With r2SCAN+U, we obtain for MnCdCaF6 (space group P4_2nm) an electric field gradient (EFG) V_zz at calcium nuclei of 2.50 ×10²¹ V/m², a Ca quadrupolar asymmetry parameter η_Q of 0.22, a Ca quadrupolar coupling constant C_Q (absolute value) of 2.46 MHz, a maximum calcium nuclear quadrupole resonance (NQR) frequency of 0.525 MHz, an electric field gradient (EFG) V_zz at cadmium nuclei of 5.51 ×10²¹ V/m² and a Cd quadrupolar asymmetry parameter η_Q of 0.13.
With r2SCAN meta-GGA, we obtain for Au2Sc6CO (space group Fm-3m) an electric field gradient (EFG) V_zz at scandium nuclei of -5.65 ×10²¹ V/m², a Sc quadrupolar asymmetry parameter η_Q of 0.00, a Sc quadrupolar coupling constant C_Q (absolute value) of 30.0 MHz, a maximum scandium nuclear quadrupole resonance (NQR) frequency of 6.44 MHz, an electric field gradient (EFG) V_zz at gold nuclei of 0.00 ×10²¹ V/m² and an electric field gradient (EFG) V_zz at carbon nuclei of 0.00 ×10²¹ V/m².
With r2SCAN+rVV10, we obtain for Ba2TeS (space group R3m) an electric field gradient (EFG) V_zz at tellurium nuclei of 3.69 ×10²¹ V/m², a Te quadrupolar asymmetry parameter η_Q of 0.00, an electric field gradient (EFG) V_zz at sulfur nuclei of -1.03 ×10²¹ V/m², a S quadrupolar asymmetry parameter η_Q of 0.00, a S quadrupolar coupling constant C_Q (absolute value) of 1.73 MHz and a maximum sulfur nuclear quadrupole resonance (NQR) frequency of 0.866 MHz.
Calculations on Sc2Fe5ZnB2 (space group P4/mbm) with r2SCAN meta-GGA yield an electric field gradient (EFG) V_zz at scandium nuclei of 1.23 ×10²¹ V/m², a Sc quadrupolar asymmetry parameter η_Q of 0.97, a Sc quadrupolar coupling constant C_Q (absolute value) of 6.55 MHz, a maximum scandium nuclear quadrupole resonance (NQR) frequency of 1.26 MHz, an electric field gradient (EFG) V_zz at zinc nuclei of 1.78 ×10²¹ V/m² and a Zn quadrupolar asymmetry parameter η_Q of 0.00.
Calculations on Ru3Se8 (space group R-3) with r2SCAN meta-GGA yield an electric field gradient (EFG) V_zz at ruthenium nuclei of 4.86 ×10²¹ V/m², a Ru quadrupolar asymmetry parameter η_Q of 0.31, a Ru quadrupolar coupling constant C_Q (absolute value) of 54.0 MHz and a maximum ruthenium nuclear quadrupole resonance (NQR) frequency of 15.9 MHz.
Calculations on CuNa4KO2S (space group P4/mmm) with r2SCAN meta-GGA yield an electric field gradient (EFG) V_zz at oxygen nuclei of 3.78 ×10²¹ V/m², an O quadrupolar asymmetry parameter η_Q of 0.00, an O quadrupolar coupling constant C_Q (absolute value) of 2.34 MHz, a maximum oxygen nuclear quadrupole resonance (NQR) frequency of 0.702 MHz, an electric field gradient (EFG) V_zz at sulfur nuclei of 3.97 ×10²¹ V/m² and a S quadrupolar asymmetry parameter η_Q of 0.00.
Calculations on SrRh2SnBi (space group P4/nmm) with r2SCAN meta-GGA yield an electric field gradient (EFG) V_zz at strontium nuclei of 0.85 ×10²¹ V/m², a Sr quadrupolar asymmetry parameter η_Q of 0.00, a Sr quadrupolar coupling constant C_Q (absolute value) of 6.30 MHz, a maximum strontium nuclear quadrupole resonance (NQR) frequency of 1.05 MHz, an electric field gradient (EFG) V_zz at tin nuclei of -11.4 ×10²¹ V/m² and a Sn quadrupolar asymmetry parameter η_Q of 0.00.
With r2SCAN meta-GGA, we obtain for LaNi4Pt (space group Cmmm) an electric field gradient (EFG) V_zz at lanthanum nuclei of 6.91 ×10²¹ V/m², a La quadrupolar asymmetry parameter η_Q of 0.65, a La quadrupolar coupling constant C_Q (absolute value) of 34.4 MHz and a maximum lanthanum nuclear quadrupole resonance (NQR) frequency of 7.05 MHz.
Calculations on Zr2TiNi3PdAs4 (space group Pm) with r2SCAN meta-GGA yield an electric field gradient (EFG) V_zz at titanium nuclei of -1.56 ×10²¹ V/m², a Ti quadrupolar asymmetry parameter η_Q of 0.83, a Ti quadrupolar coupling constant C_Q (absolute value) of 9.33 MHz and a maximum titanium nuclear quadrupole resonance (NQR) frequency of 1.85 MHz.
Calculations on ReKH2Cl8 (space group P-1) with r2SCAN+rVV10 yield an electric field gradient (EFG) V_zz at potassium nuclei of -0.54 ×10²¹ V/m², a K quadrupolar asymmetry parameter η_Q of 0.80, a K quadrupolar coupling constant C_Q (absolute value) of 0.792 MHz, a maximum potassium nuclear quadrupole resonance (NQR) frequency of 0.436 MHz, an electric field gradient (EFG) V_zz at rhenium nuclei of -17.5 ×10²¹ V/m² and a Re quadrupolar asymmetry parameter η_Q of 0.16.
With r2SCAN meta-GGA, we obtain for rhombohedral CuLaO3 an electric field gradient (EFG) V_zz at lanthanum nuclei of 5.31 ×10²¹ V/m², a La quadrupolar asymmetry parameter η_Q of 0.00, a La quadrupolar coupling constant C_Q (absolute value) of 26.5 MHz, a maximum lanthanum nuclear quadrupole resonance (NQR) frequency of 5.67 MHz, an electric field gradient (EFG) V_zz at copper nuclei of -0.185 ×10²¹ V/m² and a Cu quadrupolar asymmetry parameter η_Q of 0.00.
Calculations on CuV3Ta2 (space group P6_3/mmc) with r2SCAN meta-GGA yield an electric field gradient (EFG) V_zz at tantalum nuclei of -4.96 ×10²¹ V/m², a Ta quadrupolar asymmetry parameter η_Q of 0.00, a Ta quadrupolar coupling constant C_Q (absolute value) of 380 MHz, a maximum tantalum nuclear quadrupole resonance (NQR) frequency of 81.4 MHz, an electric field gradient (EFG) V_zz at vanadium nuclei of 3.36 ×10²¹ V/m² and a V quadrupolar asymmetry parameter η_Q of 0.56.